Sn_Bi in BiInPt₅ (space group P4/mmm) (1 out of 4) was studied in r2SCAN, where its energy of substitution equals -1.08 eV.

Within PBEsol, Lu_Sn in fluorite-type Sn₂Pt (1 out of 16) is found to have an energy of substitution of -1.67 eV.